Computed values

Compound; Space group; Case; Functional; Mean isomer shift δ with respect to EuF₃ [mm/s]
Eu₃InO₆; Cmc2₁; 151Eu Mössbauer spectroscopy; DFT (r2SCAN); 1.5